Calculated properties

## InGaO$_{3}$ (space group R-3, no. 148)
r2SCAN results
Raman shift of the strongest line: 660 cm-1
integrated intensity of the strongest Raman line as a percentage of the total: 29
absolute Raman efficiency of the dominant peak: 47 ×10⁻⁹ per cm per sr
Raman scattering efficiency integrated over the whole spectrum: 160 ×10⁻⁹ per cm per sr
mean ε$_{∞}$: 4.28

## YWN$_{3}$ (space group C2/c, no. 15)
r2SCAN results
Raman shift of the strongest line: 994 cm-1
integrated intensity of the strongest Raman line as a percentage of the total: 35
absolute Raman efficiency of the dominant peak: 1600 ×10⁻⁹ per cm per sr
Raman scattering efficiency integrated over the whole spectrum: 4600 ×10⁻⁹ per cm per sr
mean ε$_{∞}$: 6.47

## CaB$_{3}$O$_{5}$(OH) (space group Pna2$_{1}$, no. 33)
r2SCAN results
Raman shift of the strongest line: 3569 cm-1
integrated intensity of the strongest Raman line as a percentage of the total: 33
absolute Raman efficiency of the dominant peak: 30 ×10⁻⁹ per cm per sr
Raman scattering efficiency integrated over the whole spectrum: 91 ×10⁻⁹ per cm per sr
mean ε$_{∞}$: 2.68

## MgTiRhGa (space group F-43m, no. 216)
r2SCAN results
Raman shift of the strongest line: 209 cm-1
integrated intensity of the strongest Raman line as a percentage of the total: 97
absolute Raman efficiency of the dominant peak: 8800 ×10⁻⁹ per cm per sr
Raman scattering efficiency integrated over the whole spectrum: 9000 ×10⁻⁹ per cm per sr
mean ε$_{∞}$: 21.55

## Mg$_{4}$Te$_{3}$S (space group Pmn2$_{1}$, no. 31)
r²SCAN+rVV10 and r²SCAN results
Raman shift of the strongest line: 300 cm-1
integrated intensity of the strongest Raman line as a percentage of the total: 56
absolute Raman efficiency of the dominant peak: 160 ×10⁻⁹ per cm per sr
Raman scattering efficiency integrated over the whole spectrum: 280 ×10⁻⁹ per cm per sr
mean ε$_{∞}$: 4.77

## Ba$_{4}$Sb$_{2}$O (space group I4mm, no. 107)
r²SCAN+rVV10 and r²SCAN results
Raman shift of the strongest line: 76 cm-1
integrated intensity of the strongest Raman line as a percentage of the total: 24
absolute Raman efficiency of the dominant peak: 790 ×10⁻⁹ per cm per sr
Raman scattering efficiency integrated over the whole spectrum: 3300 ×10⁻⁹ per cm per sr
mean ε$_{∞}$: 7.94

## ZnIn$_{2}$SeS$_{3}$ (space group P1, no. 1)
r²SCAN+rVV10 and r²SCAN results
Raman shift of the strongest line: 182 cm-1
integrated intensity of the strongest Raman line as a percentage of the total: 33
absolute Raman efficiency of the dominant peak: 1500 ×10⁻⁹ per cm per sr
Raman scattering efficiency integrated over the whole spectrum: 4500 ×10⁻⁹ per cm per sr
mean ε$_{∞}$: 5.92

## 2H-GaAs
r2SCAN results
Raman shift of the strongest line: 253 cm-1
integrated intensity of the strongest Raman line as a percentage of the total: 60
absolute Raman efficiency of the dominant peak: 1700 ×10⁻⁹ per cm per sr
Raman scattering efficiency integrated over the whole spectrum: 2800 ×10⁻⁹ per cm per sr
mean ε$_{∞}$: 11.08
experiment: GaAs (F-43m): electronic permittivity 10.9 (used at 9-11 um)

## SrGe$_{2}$O$_{5}$ (space group Cmce, no. 64)
r2SCAN results
Raman shift of the strongest line: 570 cm-1
integrated intensity of the strongest Raman line as a percentage of the total: 32
absolute Raman efficiency of the dominant peak: 110 ×10⁻⁹ per cm per sr
Raman scattering efficiency integrated over the whole spectrum: 340 ×10⁻⁹ per cm per sr
mean ε$_{∞}$: 3.62